DFT results

KNi2S2 [I4/mmm, tetragonal] was studied in vdW-DF3-opt1, where its volume of the conventional unit cell equals 171.1 Å³ and its number of atoms in the cell equals 10.

Within PBE, MgZnCu [Imma, orthorhombic] is found to have a conventional cell volume of 185.0 Å³, a number of formula units Z of 4 and a volume per atom of 15.42 Å³.

Ga3PSb2 [P3m1] was studied in LDA, where its cell volume (6 atoms) equals 150.2 Å³.

Within MS1, ScTiNi4 [F-43m, cubic] is found to have a cell volume of 306.4 Å³ and a number of atoms in the cell of 24.

Within PBEsol, V3InC2 [P63/mmc] is found to have a conventional cell volume (12 atoms) of 138.2 Å³.

ZnCl2 [Pna21] was studied in MACE-MPA-0 (machine-learned potential), where its unit cell volume equals 352.8 Å³ and its number of formula units Z equals 4.

Within PET-OMat-S (machine-learned potential), Pb2SnS3 [Pmmn, orthorhombic] is found to have a unit cell volume (Z = 2) of 319.0 Å³ and a volume per atom of 26.59 Å³.

SrGa3Al [I4mm, tetragonal] was studied in OFR2, where its volume of the unit cell equals 207.8 Å³, its number of formula units Z equals 2 and its volume per atom equals 20.78 Å³.

Within PBEsol, BaRu2Sn [R-3m, rhombohedral] is found to have a unit cell volume (hexagonal axes, Z = 3) of 309.5 Å³ and a volume per atom of 25.79 Å³.

GaAlTe2 [Pnma, orthorhombic] was studied in r²SCAN, where its conventional cell volume (16 atoms) equals 486.5 Å³.

Within HSE06+D3, C3H3BrN2O3 [P21/m] is found to have a unit cell volume (Z = 2) of 294.2 Å³ and a volume per atom of 12.26 Å³.

BaMnCuAs2 [P4/nmm, tetragonal] was studied in r²SCAN, where its unit cell volume (Z = 2) equals 221.8 Å³.

Within r2SCAN+rVV10, V3W3Si2 [R32, rhombohedral] is found to have a volume of the conventional unit cell (hexagonal axes, Z = 3) of 327.6 Å³.

Within r2SCAN+U, NiNb2O6 [Pbcn, orthorhombic] is found to have a conventional cell volume (Z = 4) of 403.2 Å³.

ZrTiCo2Ni12 [I4/mmm, tetragonal] was studied in LDA, where its unit-cell volume equals 346.7 Å³ and its number of formula units Z equals 2.

HfTi3O8 [Immm, orthorhombic] was studied in MACE-MPA-0+D3(BJ) (machine-learned potential), where its volume of the conventional unit cell (24 atoms) equals 263.8 Å³.

Within LDA, Mg2SnS3 [P-3m1, trigonal] is found to have a unit cell volume of 114.3 Å³ and a number of formula units Z of 1.

Within r2SCAN+rVV10, Au2O(SeO3)2 [Pba2, orthorhombic] is found to have a volume of the conventional unit cell (Z = 2) of 313.7 Å³ and a volume per atom of 14.26 Å³.

Within r²SCAN, HfNbN2 [Pmma, orthorhombic] is found to have a cell volume V of 89.06 Å³ and a number of atoms in the cell of 8.

Within vdW-DF2, Mg3MoN4 [Pmn21] is found to have a unit cell volume of 219.9 Å³, a number of atoms in the cell of 16 and a volume per atom of 13.74 Å³.

YSc5Ga2O2 [Amm2, orthorhombic] was studied in r²SCAN, where its cell volume V equals 347.5 Å³ and its number of atoms in the cell equals 20.

Within r²SCAN, Pd5B2 [C2/c, monoclinic] is found to have a cell volume V (Z = 4) of 348.3 Å³.

Ti8CO [Fm-3m] was studied in r²SCAN, where its unit cell volume (40 atoms) equals 585.5 Å³.

Within LDA, In3GaPAs3 [Pmm2, orthorhombic] is found to have a conventional cell volume of 202.2 Å³ and a number of atoms in the cell of 8.

CuAu7 [R3m, rhombohedral] was studied in r²SCAN, where its cell volume (hexagonal axes, 24 atoms) equals 409.4 Å³.

RbLiZnO2 [I-4m2] was studied in PBEsol, where its unit cell volume equals 138.2 Å³ and its number of atoms in the cell equals 10.

V7Ge [Pm-3, cubic] was studied in r2SCAN+rVV10, where its volume of the conventional unit cell equals 105.8 Å³ and its number of formula units Z equals 1.

Ru2Nb3C2N3 [Amm2] was studied in LAK, where its cell volume (Z = 2) equals 220.5 Å³.

Within MACE-MPA-0 (machine-learned potential), Mg2VO4 [Fd-3m, cubic] is found to have a volume of the unit cell of 606.4 Å³ and a number of formula units Z of 8.

Within MACE-MPA-0 (machine-learned potential), Mn3Ru3In2C2 [P4mm, tetragonal] is found to have a unit-cell volume of 133.6 Å³ and a number of atoms in the cell of 10.

Ga2AlN3 [I-4m2] was studied in PBE, where its volume of the conventional unit cell equals 140.1 Å³ and its number of atoms in the cell equals 12.

Hg3Zn2Te5 [Cm, monoclinic] was studied in PBEsol, where its unit cell volume equals 634.7 Å³, its number of formula units Z equals 2 and its volume per atom equals 31.74 Å³.